We ran Meep, on r2SCAN with the gap of HSE06 on olivine Fe2GeS4 and found that its wire-grid extinction ratio at 193 nm is 36.1 dB and its wire-grid transmittance at 193 nm is 22 %. We ran Meep, on r2SCAN on ilmenite NiTiO3 (space group R-3) (gap: own, wavelength: 193, period: 100, width: 30, height: 150) and found that its wire-grid extinction ratio at 193 nm is 28.7 dB and its wire-grid transmittance at 193 nm is 27 %. We ran Meep, on r2SCAN with the gap of HSE06 on Hf3ZrO8 (space group P2) and found that its wire-grid extinction ratio at 193 nm is 1.2 dB and its wire-grid transmittance at 193 nm is 86 %. We ran Meep, on r2SCAN on PdIn (space group Pm-3m, No. 221) (gap: HSE06, wavelength: 193, period: 100, width: 30, height: 150) and found that its wire-grid extinction ratio at 193 nm is 21.6 dB and its wire-grid transmittance at 193 nm is 30 %. When Cd2Sn5O9Te2 (space group P1) (gap: HSE06, wavelength: 193, period: 100, width: 30, height: 150) is calculated with Meep, on r2SCAN+rVV10 with the gap of HSE06, the wire-grid extinction ratio at 193 nm is 24.5 dB and the wire-grid transmittance at 193 nm is 29 %.